First-principles data

[r2SCAN+rVV10] Ce1 K1 Po2 in R-3m: sizes of spin moments (with spin-orbit coupling, Ce) = 1.06 μB
[DFT (r2SCAN)] Cl2 F6 K3 Re1 in C2/m: sizes of spin moments (with spin-orbit coupling, Re) = 0.88 μB, net spin moment (with spin-orbit coupling) = 1.93 μB per formula unit
[DFT (r2SCAN)] PuPt5 in F-43m: sizes of spin moments (with spin-orbit coupling, Pu) = 4.29 μB
[r2SCAN+rVV10] Eu1 I6 U1 in C2/c: sizes of spin moments (with spin-orbit coupling, Eu) = 6.72 μB, sizes of spin moments (with spin-orbit coupling, U) = 2.13 μB, net spin moment (with spin-orbit coupling) = 8.88 μB per formula unit